Computed values

We ran r2SCAN shifted to the HSE06 gap on γ-silver sulfide iodide and found that its refractive index at 589 nm (across c) is 2.98 and its refractive index at 589 nm (along c) is 3.03.
We ran r2SCAN+rVV10 shifted to the HSE06 gap on InGaTeSe (P3m1) and found that its refractive index at 589 nm (across c) is 3.29 and its refractive index at 589 nm (along c) is 3.63.
We ran r2SCAN+rVV10 shifted to the HSE06 gap on K4Tm3ScSe8 (R-3m) and found that its refractive index at 589 nm (across c) is 2.52 and its refractive index at 589 nm (along c) is 2.33.
We ran r2SCAN+rVV10 shifted to the HSE06 gap on Tl2BaSe2 (R-3m) and found that its refractive index at 589 nm (across c) is 3.19 and its refractive index at 589 nm (along c) is 3.16.
We ran r2SCAN+rVV10 shifted to the HSE06 gap on Cs3Pr2TbTe6 (C2/m) and found that its refractive index at 589 nm (perpendicular to the ab plane) is 2.63, its refractive index at 589 nm (along b) is 2.88 and its refractive index at 589 nm (along a) is 2.89.
We ran r2SCAN+U shifted to the HSE06 gap on YVF5 (C2/c) and found that its refractive index at 589 nm (along b) is 1.48, its refractive index at 589 nm (along c) is 1.49 and its refractive index at 589 nm (perpendicular to the bc plane) is 1.53.
We ran r2SCAN shifted to the HSE06 gap + spin-orbit coupling on Ba2Ca2Bi3 (C2/m) and found that its refractive index at 589 nm (at 57° from a) is 3.27, its refractive index at 589 nm (along b) is 3.66 and its refractive index at 589 nm (at 20° from c) is 3.68.
When Cs2SrFeBr6 (C2/m) is calculated with r2SCAN+U+rVV10 shifted to the HSE06 gap, the refractive index at 589 nm (at 11° from a) is 1.80, the refractive index at 589 nm (at 9° from b) is 1.80 and the refractive index at 589 nm (at 7° from c) is 1.83.
We ran r2SCAN shifted to the HSE06 gap on RbCo5S8 (C2/m) and found that its refractive index at 589 nm (along b) is 4.26, its refractive index at 589 nm (along c) is 4.71 and its refractive index at 589 nm (perpendicular to the bc plane) is 4.98.
We ran r2SCAN+rVV10 shifted to the HSE06 gap on PbLa2Br2 (R-3m) and found that its refractive index at 589 nm (across c) is 2.20 and its refractive index at 589 nm (along c) is 3.71.
When K3Pr2DyTe6 (C2/m) is calculated with r2SCAN+rVV10 shifted to the HSE06 gap, the refractive index at 589 nm (perpendicular to the ab plane) is 2.61, the refractive index at 589 nm (along b) is 2.95 and the refractive index at 589 nm (along a) is 2.95.
We ran r2SCAN+rVV10 shifted to the HSE06 gap on Tl2PbTcBr8 (P2/m) and found that its refractive index at 589 nm (at 43° from a) is 2.56, its refractive index at 589 nm (along b) is 2.84 and its refractive index at 589 nm (at 41° from c) is 3.20.
When Rb3La2AcSe6 (C2/m) is calculated with r2SCAN+rVV10 shifted to the HSE06 gap, the refractive index at 589 nm (perpendicular to the ab plane) is 2.23, the refractive index at 589 nm (along b) is 2.38 and the refractive index at 589 nm (along a) is 2.38.
We ran r2SCAN+U+rVV10 shifted to the HSE06 gap on MoCl3 (P-31c) and found that its refractive index at 589 nm (across c) is 2.16 and its refractive index at 589 nm (along c) is 2.07.
When BaBi2O6 (P-31m) is calculated with r2SCAN shifted to the HSE06 gap, the refractive index at 589 nm (across c) is 2.10 and the refractive index at 589 nm (along c) is 2.03.
When AgN2HO6 (C2/c) is calculated with r2SCAN+rVV10 shifted to the HSE06 gap, the refractive index at 589 nm (at 20° from a) is 1.60, the refractive index at 589 nm (along b) is 1.80 and the refractive index at 589 nm (at 67° from c) is 1.95.
We ran r2SCAN+rVV10 shifted to the HSE06 gap on Rb3Cu3As2 (R-3m) and found that its refractive index at 589 nm (across c) is 3.28 and its refractive index at 589 nm (along c) is 2.82.
When AuC3NH5Cl (P21/m) is calculated with r2SCAN+rVV10 shifted to the HSE06 gap, the refractive index at 589 nm (at 33° from a) is 1.73, the refractive index at 589 nm (along b) is 1.81 and the refractive index at 589 nm (at 27° from c) is 2.13.
When Li2PrDyO2Se2 (P4mm) is calculated with r2SCAN shifted to the HSE06 gap, the refractive index at 589 nm (across c) is 2.37 and the refractive index at 589 nm (along c) is 2.27.
We ran r2SCAN+rVV10 shifted to the HSE06 gap on Rb3HoSc2Te6 (C2/m) and found that its refractive index at 589 nm (perpendicular to the ab plane) is 2.65, its refractive index at 589 nm (along b) is 3.08 and its refractive index at 589 nm (along a) is 3.08.
When SrPb4S5 (Immm) is calculated with r2SCAN+rVV10 shifted to the HSE06 gap, the refractive index at 589 nm (along a) is 3.86, the refractive index at 589 nm (along b) is 4.11 and the refractive index at 589 nm (along c) is 3.78.
When Sr4GeTeBr2 (P2/m) is calculated with r2SCAN+rVV10 shifted to the HSE06 gap, the refractive index at 589 nm (at 5° from c) is 2.45, the refractive index at 589 nm (along b) is 2.39 and the refractive index at 589 nm (nearly perpendicular to the bc plane) is 2.69.
We ran r2SCAN+rVV10 shifted to the HSE06 gap on TlAuSnS3 (P21/m) and found that its refractive index at 589 nm (along b) is 3.27, its refractive index at 589 nm (at 53° from c) is 3.38 and its refractive index at 589 nm (at 32° from a) is 3.66.
When FeAl2I8 (C2/m) is calculated with r2SCAN+U+rVV10 shifted to the HSE06 gap, the refractive index at 589 nm (along b) is 2.04, the refractive index at 589 nm (at 35° from a) is 2.13 and the refractive index at 589 nm (at 38° from c) is 2.15.